Computed values

| Crystal | Functional | Remark | n-type Schottky barrier [eV] | p-type Schottky barrier [eV] |
|---|---|---|---|---|
| cubic TiC(100)/monoclinic As2Te3(001) Schottky contact | r2SCAN+rVV10 with HSE06 band edges | this method failed a lab check: a barrier's change between two metals on one substrate | 0.41 | 0.26 |